DFT results

We ran r2SCAN with HSE06 band edges on a Dy-on-Zr substitution in ferroelectric orthorhombic zirconia and found that its FWHM at room temperature of the luminescence from electron capture by a centre of charge 0 is 0.64 eV.
We ran r2SCAN+rVV10 on monoclinic Sn$_{5}$TeSe$_{5}$ [C2/m] (remark: metallic, and in good metals electrons carry most of the heat) and found that its bulk modulus divided by modulus of rigidity is 2.53, its speed of longitudinal sound waves is 3.23 km/s, its S-wave velocity V$_{S}$ is 1.64 km/s, its average sound velocity is 1.84 km/s, its T$_{D}$ is 180 K and its amorphous limit of the lattice thermal conductivity is 0.39 W/m-K.
When Sc5Ni4Ge6 [Immm] is calculated with r2SCAN meta-GGA, the L* (CIELAB colour) is 76, the a* (CIELAB colour) is 1, the CIELAB b* (+ yellow, − blue) is 2 and the metric chroma C*$_{ab}$ is 3.
When orthorhombic Mg$_{3}$La$_{2}$Cu [Pmm2] is calculated with HSE03, the density of electronic states g(E) within roughly 0.4 eV on either side of the Fermi level is 0.740 states/eV per atom.
We ran r2SCAN+rVV10 on Ti$_{5}$Se$_{4}$ (110) [I4/m] deposited on SrMg (110) [Pm$\bar{3}$m] and found that its ideal work of separation (W$_{sep}$) is 1.19 J/m^2, its shortest interatomic distance across the interface is 2.85 angstrom and its work function of the film minus that of the substrate is 0.84 eV.
We ran PET-OMat-S (machine-learned potential) on Mn2CoAl3 [P4/mmm] and found that its bulk modulus is 150 GPa.
We ran r2SCAN meta-GGA on tetragonal Y$_{2}$PdAu$_{3}$Al$_{4}$ [P$\bar{4}$m2] and found that its N(E$_{F}$) with SOC is 0.43 per eV per atom.
We ran r2SCAN meta-GGA on the Ge 3d core level of monoclinic Ge$_{2}$TeSe [Pm] (reference: germanium, in space group 227) and found that its binding energy relative to the Fermi level is 30.19 eV, its core-level shift (CLS) is 0.83 eV, its initial-state BE shift is 0.77 eV and its final-state part of the XPS binding energy shift is 0.05 eV.